| crystal | symmetry | case | theory | remark | result |
|---|---|---|---|---|---|
| Ba$_3$Bi$_2$(PO$_4$)$_4$ | #15 | bismuth-on-barium antisite defect ($\mathrm{Bi_{Ba}}$), 4e site (0, 0.05, 0.25) | r2SCAN with HSE06 band edges | - | no. of unpaired electrons for defect charge +1 0.00; no. of unpaired electrons for defect charge 0 1; no. of unpaired electrons for defect charge -1 0.00 |
| Ca$_4$Ta$_2$O$_9$ | #14 | interstitial tantalum ($\mathrm{Ta_{i}}$) | r2SCAN with HSE06 band edges | - | no. of unpaired electrons for defect charge +5 0.00; no. of unpaired electrons for defect charge +4 1; no. of unpaired electrons for defect charge +3 0.00; no. of unpaired electrons for defect charge +1 0.00 |
| Ag$_2$GaBO$_4$ | #82 | nitrogen-on-oxygen substitution ($\mathrm{N_{O}}$) | r2SCAN with HSE06 band edges | - | no. of unpaired electrons for defect charge 0 1; no. of unpaired electrons for defect charge -1 0.00 |
| Sr$_2$Hf$_3$O$_8$ | #12 | fluorine-on-oxygen substitution ($\mathrm{F_{O}}$), 8j, frac. coords. 0.1 0.22 0.89 | r2SCAN with HSE06 band edges | further charges may be stable | no. of unpaired electrons for defect charge +1 0.00; no. of unpaired electrons for defect charge 0 1 |
| SnGe$_3$O$_8$ | #71 | aluminum-on-germanium substitution ($\mathrm{Al_{Ge}}$), 4f position, fractional coordinates 0.25, 0.5, 0 | r2SCAN with HSE06 band edges | further charges may be stable | no. of unpaired electrons for defect charge 0 1; no. of unpaired electrons for defect charge -1 0.00 |
| CaSc$_2$S$_4$ | #62 | scandium-on-calcium antisite defect ($\mathrm{Sc_{Ca}}$) | r2SCAN with HSE06 band edges | - | no. of unpaired electrons for defect charge +1 0.00; no. of unpaired electrons for defect charge 0 1 |
| orthorhombic perovskite LaGaO$_3$ | - | fluorine-on-oxygen substitution ($\mathrm{F_{O}}$), 8d site (0.23, 0.54, 0.73) | r2SCAN with HSE06 band edges | further charges may be stable | no. of unpaired electrons for defect charge +1 0.00; no. of unpaired electrons for defect charge 0 1 |
| BiSnSbO$_6$ | #163 | antimony-on-tin antisite defect ($\mathrm{Sb_{Sn}}$) | r2SCAN with HSE06 band edges | - | no. of unpaired electrons for defect charge +1 0.00; no. of unpaired electrons for defect charge 0 1; no. of unpaired electrons for defect charge -1 0.00 |
| Zn$_2$SnO$_4$ | #65 | nickel-on-tin substitution ($\mathrm{Ni_{Sn}}$) | r2SCAN with HSE06 band edges | further charges may be stable | no. of unpaired electrons for defect charge 0 2; no. of unpaired electrons for defect charge -2 2 |
| Li3SbO4 | P2/c | C on O's site, site 4g at 0.28 0.4 0.51 | r2SCAN with HSE06 band edges | further charges may be stable | no. of unpaired electrons for defect charge +4 0.00; no. of unpaired electrons for defect charge +2 0.00; no. of unpaired electrons for defect charge 0 0.00; no. of unpaired electrons for defect charge -1 1; no. of unpaired electrons for defect charge -2 0.00 |
| LiTaO2 | P63/mmc | F on O's site | r2SCAN with HSE06 band edges | further charges may be stable | no. of unpaired electrons for defect charge +1 0.00; no. of unpaired electrons for defect charge 0 1; no. of unpaired electrons for defect charge -1 0.00 |
| CuZn3InS5 | P1 | Cu on Zn's site, site 1a at 0.99 0.4 0.79 | r2SCAN with HSE06 band edges | further charges may be stable | no. of unpaired electrons for defect charge 0 1; no. of unpaired electrons for defect charge -1 0.00 |
| Ge4Se3S | P-1 | Ge vacancy, site 2i at 0.24 0.87 0.38 | r2SCAN+rVV10 with HSE06 band edges | - | no. of unpaired electrons for defect charge 0 0.00; no. of unpaired electrons for defect charge -1 1; no. of unpaired electrons for defect charge -2 0.00 |
| Ag2MgSnS4 | I-4 | Al on Sn's site | r2SCAN with HSE06 band edges | - | no. of unpaired electrons for defect charge 0 1; no. of unpaired electrons for defect charge -1 0.00 |
| Rb$_3$Ac$_2$BiS$_6$ | #12 | lead-on-bismuth substitution ($\mathrm{Pb_{Bi}}$) | r2SCAN+rVV10 with HSE06 band edges | - | no. of unpaired electrons for defect charge +1 0.00; no. of unpaired electrons for defect charge 0 1; no. of unpaired electrons for defect charge -1 0.00 |
| AlV3O9 | C2/c | interstitial O | r2SCAN with HSE06 band edges | - | no. of unpaired electrons for defect charge +2 0.00; no. of unpaired electrons for defect charge +1 1; no. of unpaired electrons for defect charge 0 0.00; no. of unpaired electrons for defect charge -2 0.00 |
| Au(SeO$_3$)Cl | #2 | interstitial lithium atom ($\mathrm{Li_{i}}$) | r2SCAN+rVV10 with HSE06 band edges | further charges may be stable | no. of unpaired electrons for defect charge +1 0.00; no. of unpaired electrons for defect charge 0 1 |
| Mg$_2$SnGeN$_4$ | #31 | aluminum-on-tin substitution ($\mathrm{Al_{Sn}}$) | r2SCAN with HSE06 band edges | further charges may be stable | no. of unpaired electrons for defect charge 0 1; no. of unpaired electrons for defect charge -1 0.00 |
| KNdS$_2$ | #166 | vacant sulfur site ($\mathrm{Va_{S}}$) | r2SCAN+rVV10 with HSE06 band edges | further charges may be stable | no. of unpaired electrons for defect charge +2 0.00; no. of unpaired electrons for defect charge +1 1; no. of unpaired electrons for defect charge 0 0.00 |
| BiIn$_2$GaS$_6$ | #11 | tin-on-bismuth substitution ($\mathrm{Sn_{Bi}}$) | r2SCAN+rVV10 with HSE06 band edges | - | no. of unpaired electrons for defect charge +1 0.00; no. of unpaired electrons for defect charge 0 1; no. of unpaired electrons for defect charge -1 0.00 |
| AsSF | #11 | vacant fluorine site ($\mathrm{Va_{F}}$) | r2SCAN+rVV10 with HSE06 band edges | further charges may be stable | no. of unpaired electrons for defect charge +1 0.00; no. of unpaired electrons for defect charge 0 1; no. of unpaired electrons for defect charge -1 0.00 |
| CuMg2AlSe4 | I-42m | Li on Mg's site | r2SCAN with HSE06 band edges | - | no. of unpaired electrons for defect charge 0 1; no. of unpaired electrons for defect charge -1 0.00 |
| CdZn$_4$Se$_5$ | #119 | vacant zinc site ($\mathrm{Va_{Zn}}$), 4e site (0, 0, 0.39) | r2SCAN with HSE06 band edges | further charges may be stable | no. of unpaired electrons for defect charge +2 0.00; no. of unpaired electrons for defect charge -1 1; no. of unpaired electrons for defect charge -2 0.00 |
| Ag2GeO3 | P212121 | Ga on Ge's site | r2SCAN with HSE06 band edges | further charges may be stable | no. of unpaired electrons for defect charge 0 1; no. of unpaired electrons for defect charge -1 0.00 |